Simulation summary

Q: What does MACE-MPA-0 (machine-learned potential) give for PbB₂ZrO₆ (space group #148) (remark: without LO-TO splitting)?
A: The highest-frequency Γ mode without LO–TO splitting is 1156 1/cm.

Q: What does HSE06 give for PdPtAgZn (space group #139) (remark: without LO-TO splitting)?
A: The highest-frequency Γ mode without LO–TO splitting is 215 1/cm.

Q: What does rev-vdW-DF2 give for cubic diamond (C) (remark: without LO-TO splitting)?
A: The highest-frequency Γ mode without LO–TO splitting is 1296 1/cm.
As measured, it has a highest zone-centre phonon of 1332 cm⁻¹ (diamond, single crystal, T2g, Raman).

Task: estimate the PBEsol result for NaPN2 (space group I-42d) (on the lattice of CuPN2) (remark: without LO-TO splitting).
Answer: highest-frequency Γ mode without LO–TO splitting 1202 1/cm